First-principles data

Task: estimate the r2SCAN+SOC result for the (110) Ba4Bi2S surface in C2/m (film 8.9 angstroms in thickness) (remark: doubtful: it includes the strain energy of another functional's geometry).
Answer: surface formation energy 0.38 J/m2

Q: What does HSE06@PBE give for RbTaCl6 in Cmme (under 2.5 GPa pressure)?
A: The computed Eg^dir is 2.749 eV.

Q: What does r2SCAN+rVV10 give for rutile IrO2(110) on a rhombohedral SnSb2Te4(0001) substrate?
A: The shortest distance across the interface is 2.03 Å and the interface dipole Δ is 1.34 eV.

Task: estimate the r2SCAN result for Ca2Zn7Al in P-4m2.
Answer: enthalpy of formation -0.27 eV per atom

Task: estimate the r2SCAN result for the (01-12) surface of V3C2 in R-3c (ending in V over C).
Answer: surface formation energy 2.53 J/m2

Task: estimate the r2SCAN result for NbRh6In5 in Cmmm.
Answer: worst-axis resistivity scaling figure of merit ρ0 × λ 46.9 ×10⁻¹⁶ Ω m²

Task: estimate the r2SCAN with spin–orbit coupling result for holes in TiTa(PO4)3 in R3c (remark: The holes are so heavy that they may hop rather than move in bands, which the calculation assumes).
Answer: peak τ-scaled power factor σS²/τ at 300 K 8.4 ×10¹⁰ W/(m K² s), peak τ-scaled power factor σS²/τ at 600 K 9.8 ×10¹⁰ W/(m K² s) and peak τ-scaled power factor σS²/τ at 900 K 11 ×10¹⁰ W/(m K² s)

Task: estimate the HSE06 result for Ba3As2N in P-62m (remark: doubtful: it includes the strain energy of another functional's geometry).
Answer: enthalpy of formation -0.84 eV per atom

Task: estimate the r2SCAN result for the (110) facet of high-pressure clinoenstatite (MgSiO3) in C2/c (terminated by O over Mg).
Answer: surface relaxation Δz of the outer O atoms (relative to the slab center, outward positive) 0.04 Å

Q: What does r2SCAN give for CoSi3 on an amorphous ZrO2 substrate (remark: a learned potential made the glass)?
A: The separated-electrode WF is 4.724 eV and the unrelaxed work of adhesion is 1.769 J/m2.

Task: estimate the r2SCAN+U result for Sr3CoO5 in I4/mcm.
Answer: Vzz(Co) -2.00 ×10²¹ V/m², ηQ(Co) 0.00, Co quadrupolar coupling constant CQ (absolute value) 20.3 MHz and highest nuclear quadrupole resonance frequency of cobalt 4.34 MHz

Task: estimate the r2SCAN result for In2Ga2ZnCuO8 in Pm.
Answer: enthalpy of formation -1.73 eV per atom

Q: What does r2SCAN give for Rb2AlH2F3 in Cmmm?
A: The Vzz(Rb) is 5.51 ×10²¹ V/m², the ηQ(Rb) is 0.55, the Rb quadrupolar coupling constant CQ (absolute value) is 17.8 MHz, the highest nuclear quadrupole resonance frequency of rubidium is 9.34 MHz, the Vzz(Al) is -4.21 ×10²¹ V/m² and the ηQ(Al) is 0.92.

Q: What does r2SCAN give for Gd3Ga5O12 garnet?
A: The K0 is 173 GPa.
As measured, it has a bulk modulus of 172 GPa (garnet, single crystal, 298 K, from single-crystal stiffnesses).

Task: estimate the dielectric-dependent PBE0 result for amorphous Ga0.6Zr0.4O1.7 on Si (remark: a learned potential made the glass; this method failed its lab check).
Answer: computed gate dielectric bandgap 5.289 eV

Q: What does PBEsol give for the (11-20) IrCo surface in P-6m2 (film 6.6 angstroms in thickness)?
A: The DOS near EF (about ±0.2 eV) is 1.540 states/eV per atom, the near-EF spin polarization is -25.66 % and the largest on-site spin moment is 1.792 μB.

Q: What does r2SCAN+rVV10 give for TmSI in Pmmn (remark: 4f levels left out)?
A: The energy above hull (E_hull) is 0.0 meV/atom, the density is 5.56 g/cc and the ΔHf (incl. SOC) is -2.058 eV per atom.

Task: estimate the r2SCAN result for EuYbCu2Sb2 in P-3m1.
Answer: closest Cu–Sb contact distance 2.57 Å, closest Yb–Cu contact distance 3.19 Å and closest Eu–Sb contact distance 3.34 Å

Task: estimate the r2SCAN with HSE06 band edges result for interstitial O in CaGe4O9 in C2 (in the growth that favours it most).
Answer: energy of formation for net charge +2 with the electron chemical potential at the VBM 0.26 eV, energy of formation for net charge +1 with the electron chemical potential at the VBM 0.61 eV, energy of formation for net charge 0 with the electron chemical potential at the VBM 2.72 eV, energy of formation for net charge -1 with the electron chemical potential at the VBM 5.68 eV and energy of formation for net charge -2 with the electron chemical potential at the VBM 7.83 eV

Q: What does HSE06 give for BiInSnGeTe6 in P-3?
A: The computed Eg is 1.10 eV.

Task: estimate the r2SCAN+U and HSE06 result for Sc2Ti4O9 in Cc.
Answer: static dielectric constant ε0 17.9

Task: estimate the r2SCAN result for ordered NiGa0.75Al0.25 in P4/mmm.
Answer: imaginary part of the interband dielectric function at 0.5 eV 7.3, imaginary part of the interband dielectric function at 0.75 eV 2.2, imaginary part of the interband dielectric function at 1 eV 1.8, imaginary part of the interband dielectric function at 1.25 eV 3.6, imaginary part of the interband dielectric function at 1.5 eV 4.4 and imaginary part of the interband dielectric function at 2 eV 8.3

Task: estimate the r2SCAN result for Hf2CrIr in Fm-3m.
Answer: electronic density of states at the Fermi level N(EF) 0.82 per eV per atom

Task: estimate the r2SCAN+rVV10 result for UOCl4 in I4/m.
Answer: computed Eg 1.59 eV

Task: estimate the r2SCAN+rVV10 result for hexagonal ZnO(10-10) on a wurtz-stannite Cu2CdSiS4(110) substrate.
Answer: ideal work of separation 0.775 J/m2, shortest distance across the interface 2.00 Å and interface dipole Δ 0.0905 eV

Q: What does r2SCAN give for Hf2TiNbN in P4/mmm?
A: The R(450 nm) is 49 %, the R(550 nm) is 54 %, the R(633 nm) is 53 % and the R(650 nm) is 54 %.

Q: What does r2SCAN give for Ag3Bi2SnSe6 in C2/m?
A: The closest Ag–Se contact distance is 2.84 Å, the closest Sn–Se contact distance is 2.91 Å and the closest Bi–Se contact distance is 2.94 Å.

Q: What does HSE06 give for the (001) Mg2AuGaSe4 surface in I-42m (terminated by half a plane of Mg over 2 Se, from the bulk band edges)?
A: The surface IP is 6.93 eV.

Q: What does r2SCAN+rVV10 give for BaCuBi3 in Pmn21?
A: The rigidity modulus is 9.6 GPa, the elastic modulus (E) is 27.0 GPa, the Poisson ratio is 0.41, the density is 9.09 g/cc, the bulk modulus B is 48.9 GPa and the universal anisotropy index A^U is 1.0.

Q: What does r2SCAN+rVV10 give for Ga2TeS2 in I41md?
A: The hydrogenic donor binding energy is 84.4 meV, the donor Bohr radius is 10.1 Å and the total (electronic + ionic) dielectric constant ε0 for screening of a point charge is 8.5.

Q: What does r2SCAN+rVV10 with HSE06 band edges give for a substitutional Sb impurity at the Ge site in Cu2CdGeTeSe3 in Cm?
A: The FWHM at 300 K of the luminescence from hole capture by a centre of charge 0 is 0.23 eV.

Q: What does PBEsol give for NaScSe2 in P3m1?
A: The density is 3.763 g/cc, the average nearest-neighbor distance is 2.716 Å, the a is 3.918 Å, the lattice parameter c is 7.496 Å and the mean Na-site bond distance (CN = 4) is 2.837 Å.